First-principles data

Mg2LaHgP3 [P6_3/mmc] / r2SCAN / cell volume V (Z = 2) 337.3 Å³
Sc2Hf3N4 [C2/m] / r2SCAN / volume of the conventional unit cell (Z = 2) 230.4 Å³
rutile GeO2 [P4_2/mnm] / PBE / unit cell volume 58.54 Å³ / number of atoms in the cell 6
Sc2O3 [R-3c] / PBEsol / unit cell volume (hexagonal axes, Z = 6) 347.2 Å³ / volume per atom 11.57 Å³
CaLaCuGa [F-43m] / PBEsol / conventional cell volume 376.7 Å³ / number of atoms in the cell 16
CrMnAs [P-62m] / r2SCAN / unit-cell volume 142.3 Å³ / number of formula units Z 3 / volume per atom 15.81 Å³
TaNbIr8 [Amm2] / r2SCAN / unit-cell volume 294.4 Å³ / number of formula units Z 2 / volume per atom 14.72 Å³
MnCo7 [Fm-3m] / PBEsol / cell volume 333.1 Å³ / number of formula units Z 4
In2Si [I4/mcm] / HSE06 / unit cell volume 275.7 Å³ / number of atoms in the cell 12 / volume per atom 22.97 Å³
TaMo3Se8 [Imm2] / GFN1-xTB (tight binding) (remark: doubtful: it relaxed to a cell whose proportions differ from the given one's by over 8%) / cell volume V 468.0 Å³ / number of formula units Z 2
Na3Mn2Cl8 [C2/c] / HSE06 / cell volume V (52 atoms) 1278 Å³
AgCrOF3 [P21] / PBE+U / cell volume V 158.8 Å³ / number of atoms in the cell 12
LaPtGe2 [Cmcm] / r2SCAN / conventional cell volume (Z = 4) 339.1 Å³ / volume per atom 21.19 Å³
CaPtSb2 [P4/nmm] / r2SCAN / unit cell volume (8 atoms) 197.8 Å³
Cs4Cd2SeS3 [Cm] / r2SCAN / volume of the conventional unit cell (20 atoms) 724.2 Å³ / volume per atom 36.21 Å³
CaSiP2 [I-42d] / r2SCAN / volume of the conventional unit cell (Z = 4) 346.4 Å³